{"formula": "Ta14WMo", "sg": "P4/mmm", "xc": "LDA", "mean density of states in a window of roughly ±0.4 eV centred on E_F [states/eV per atom]": 1.201}
{"formula": "Ir3Ru", "sg": "I4/mmm, No. 139", "case": "Pd substitutional on Ru (Pd_Ru), 1 in 8", "xc": "PBEsol", "remark": "doubtful", "substitutional energy [eV]": 0.46}
{"formula": "orthorhombic MgSiN2", "sg": "Pna21", "case": "Al on Si's site", "xc": "r2SCAN with HSE06 band edges", "remark": "further charges may be stable", "luminescence band width at 300 K for capture of an electron by the defect with charge 0 [eV]": 0.59}
{"formula": "quadruple perovskite CaCu3Mn4O12", "sg": "Im-3", "xc": "r2SCAN+U", "average volume of calcium atoms by Bader partitioning [Å³]": 10.3, "average volume of copper atoms by Bader partitioning [Å³]": 9.0, "average volume of manganese atoms by Bader partitioning [Å³]": 6.6, "average volume of oxygen atoms by Bader partitioning [Å³]": 10.2}
{"formula": "Ti2W5", "sg": "R-3m, No. 166", "xc": "r²SCAN", "calculated band gap E_g [eV]": 0.00}
{"formula": "ordered Mg2In0.5Ga0.5", "sg": "C2/m, No. 12", "xc": "r²SCAN", "remark": "metallic, and in good metals electrons carry most of the heat", "ratio of bulk to shear moduli (K/G)": 2.45, "longitudinal wave velocity [km/s]": 4.43, "transverse sound velocity [km/s]": 2.28, "average sound velocity [km/s]": 2.55, "Debye temperature [K]": 275, "minimum phonon thermal conductivity [W/mK]": 0.65}
{"formula": "Al4GaPSb4", "sg": "R3m, No. 160", "xc": "WC", "remark": "doubtful: it includes the strain energy of another functional's geometry", "formation enthalpy [eV atom⁻¹]": -0.19}
{"formula": "In3Na", "sg": "C2/m, No. 12", "case": "(11-1) face", "xc": "r²SCAN", "E_surf [J m-2]": 0.49}
{"formula": "C17H10FN3O2", "sg": "P-1, No. 2", "xc": "r2SCAN+rVV10 shifted to the HSE06 gap", "refractive index n (λ → ∞)": 1.94, "high-frequency dielectric constant ε_∞": 3.74, "589 nm refractive index": 2.05, "double refraction at long wavelengths": 0.743, "birefringence at a wavelength of 589 nm": 0.932, "Abbe number (ν_d)": 8.4}
{"formula": "ordered MoAs1.5P0.5", "sg": "Cm, No. 8", "case": "(20-1) face", "xc": "RPBE", "DFT (RPBE) adsorption energy for N* [eV]": 0.55}
{"formula": "AlGa3NP3", "sg": "Amm2, No. 38", "xc": "PBEsol", "lowest q = 0 optical phonon frequency ν_opt (minus sign if imaginary) [cm^-1]": 72.24}
{"formula": "HfZrTi2As2", "sg": "I4mm", "case": "at 10 GPa", "xc": "r²SCAN", "volume per atom [Å^3/atom]": 16.5}
{"formula": "TaV5W4", "sg": "P4/mmm, No. 123", "xc": "r²SCAN", "Ta 5d orbital occupancy per atom": 4.1, "occupied Ta 5d band center relative to the Fermi level [eV]": -1.86, "V 3d orbital occupancy per atom": 3.9, "occupied V 3d band center relative to the Fermi level [eV]": -1.54, "W 5d orbital occupancy per atom": 5.1, "occupied W 5d band center relative to the Fermi level [eV]": -2.18}
{"formula": "K2CuF4", "sg": "I4/mmm", "xc": "r²SCAN", "formation enthalpy [eV atom⁻¹]": -2.54}
{"formula": "CaMg14MnO16", "sg": "Pmmm, No. 47", "xc": "r2SCAN+U", "formation enthalpy [eV atom⁻¹]": -2.95}
{"formula": "TaNiP", "sg": "Pnma", "xc": "r²SCAN", "ρ_calc [g/cm^3]": 11.76, "signed distance to the hull of all other phases (positive above) [meV/atom]": 0, "E_coh per atom [eV atom⁻¹]": 6.14, "total DOS at the Fermi energy [per eV per atom]": 0.13}
{"formula": "FeIrMgO6", "sg": "P-31c, No. 163", "xc": "r2SCAN+U", "electric field gradient V_zz at Mg [×10²¹ V/m²]": 0.08, "(V_xx − V_yy)/V_zz at the Mg site": 0.00, "(V_xx − V_yy)/V_zz at the Fe site": 0.00}
{"formula": "Ga0.875In0.125N/Ga0.75In0.25N heterojunction (substrate: Ga0.875In0.125N(0001))", "xc": "HSE06 with spin–orbit coupling", "CBM of Ga0.75In0.25N relative to Ga0.875In0.125N [eV]": -0.286, "calculated E_g(Ga0.875In0.125N) [eV]": 2.69, "calculated E_g(Ga0.75In0.25N) [eV]": 2.29}
{"formula": "AlC2KO6", "sg": "R-3, No. 148", "xc": "r²SCAN", "hull distance [meV/atom]": 0.0, "E_coh per atom [eV atom⁻¹]": 5.76, "ρ_calc [g/cm^3]": 2.72}
{"formula": "CFeGe2MnY2", "sg": "Cm, No. 8", "xc": "r2SCAN with spin–orbit coupling", "magnetocrystalline anisotropy K [MJ/m³]": 0.28, "E_MCA [meV per magnetic atom]": 0.10, "spin magnetization μ₀M [T]": 0.09}
{"formula": "B4CaPt6", "sg": "P-3m1, No. 164", "xc": "r²SCAN", "volume per atom [Å^3/atom]": 15.5}
{"formula": "RuIr7", "sg": "Fm-3m", "xc": "BEEF-vdW", "lowest q = 0 optical phonon frequency ν_opt (minus sign if imaginary) [cm^-1]": 103.6}
{"formula": "GdO6Y3", "sg": "C2, No. 5", "case": "at 300 K", "xc": "r²SCAN", "phononic part of the thermal conductivity [W/mK]": 9.8, "phonon thermal conductivity of the isotopically pure crystal [W/mK]": 9.9, "phonon thermal conductivity κ_ph in grains of size 100 nm [W/mK]": 4.6, "phonon thermal diffusivity [mm²/s]": 4.4, "volumetric heat capacity at constant volume [MJ/(m³ K)]": 2.23, "heat-capacity-weighted anharmonic linewidth (% of frequency)": 1.4}
{"formula": "tetragonal CaO2(001)/orthorhombic Na2PtO2(001)", "xc": "r2SCAN+rVV10 with HSE06 band edges", "VBM of CaO2 relative to Na2PtO2 [eV]": -1.66}
{"formula": "ordered Mg0.25Zn0.75O", "sg": "Pmn21, No. 31", "xc": "r²SCAN", "remark": "signs depend on the cell's orientation", "NLO coefficient d33 [pm/V]": 10.4, "NLO coefficient d31 [pm/V]": -3.50, "NLO coefficient d32 [pm/V]": -3.47}
{"formula": "Li2NaSb", "sg": "Fm-3m, No. 225", "xc": "r²SCAN", "Fröhlich coupling constant α for electrons": 0.771, "binding energy of the electron polaron [meV]": 21, "electron polaron effective mass [mₑ]": 0.32, "hole Fröhlich coupling constant": 1.00, "polaron binding energy E_p (holes) [meV]": 28, "m* (hole polaron) [mₑ]": 0.54}
{"formula": "GaSc2Sn3", "case": "slab cut parallel to the (001) plane, about 8 Å thick (on the ordered crystal's own axes), with Ge for the outermost Sn", "xc": "HISS+SOC", "remark": "doubtful", "mean density of states in a window of roughly ±0.2 eV centred on E_F [states/eV per atom]": 0.779}
{"formula": "CuLa3O2S3", "sg": "Pnma, No. 62", "case": "at 600 K", "xc": "r²SCAN", "lattice thermal conductivity κ_L in the a direction [W/mK]": 1.4, "b-direction phonon thermal conductivity k_ph [W/mK]": 2.2, "LTC along the c-axis [W/mK]": 1.1}
{"formula": "Al3CaGe2PdSr2", "sg": "Amm2, No. 38", "xc": "MACE-MPA-0 (machine-learned potential)", "volume per atom [Å^3/atom]": 22.7}
{"formula": "Ge2SSe7Sn2", "sg": "P1, No. 1", "case": "Cl substitutional on Se (Cl_Se) (site 6 of 7), 1 in 14", "xc": "HSE06+D3(BJ)", "substitutional energy [eV]": -0.68}
{"formula": "BrCl2Rb", "sg": "R-3m, No. 166", "xc": "MS2", "average electron effective mass [mₑ]": 1.16}
{"formula": "CuPZn", "sg": "C2, No. 5", "xc": "r²SCAN", "interband ε_2 at 3 eV": 23, "interband ε_2 at 5 eV": 11}